First-principles data

Crystal & Symmetry & Method & Result \\
\hline
Sr2Ca2AsS2Cl & Imm2 & PBEsol & unit-cell volume (16 atoms) 412.6 Å³ \\
monoclinic Sr-Pd-In compound SrPd$_{2}$In$_{3}$ & C2/m & r²SCAN & unit cell volume (36 atoms) 838.1 Å³ \\
PrRu4B4 & I41/acd & r²SCAN & cell volume V (72 atoms) 856.8 Å³ \\
Sr3Mg3N2Sb2 & Fmmm & HSE06 & unit cell volume 885.1 Å³; number of atoms in the cell 40; volume per atom 22.13 Å³ \\
Ga16BiAs15 & P-4m2 & r²SCANh & unit-cell volume (32 atoms) 739.2 Å³; volume per atom 23.10 Å³ \\
cubic LaO (lanthanum oxide) & Fm$\bar{3}$m & WC & unit cell volume (8 atoms) 133.8 Å³ \\
tetragonal Nd-Tl compound NdTl & I4$_{1}$/amd & PBE & cell volume V (8 atoms) 239.7 Å³ \\
hexagonal W$_{2}$AlC (tungsten aluminum carbide) & P6$_{3}$/mmc & MACE-MPA-0 (machine-learned potential) & unit cell volume (Z = 2) 105.9 Å³ \\
cubic Y-Ni-Ga compound Y$_{3}$Ni$_{4}$Ga$_{4}$ & I$\bar{4}$3m & r²SCAN & cell volume V 384.1 Å³; number of atoms in the cell 22 \\
hexagonal Na$_{6}$GeS & P$\bar{6}$m2 & PET-OMat-S (machine-learned potential) & unit cell volume 207.9 Å³; number of atoms in the cell 8 \\
tetragonal Ni-Cu-Pb compound Ni$_{2}$CuPb & I4/mmm & HSE06 & volume of the unit cell 110.2 Å³; number of formula units Z 2 \\
tetragonal Y-Ti-Ru compound YTiRu$_{2}$ & P4/mmm & SCAN+rVV10 & unit cell volume (4 atoms) 66.74 Å³ \\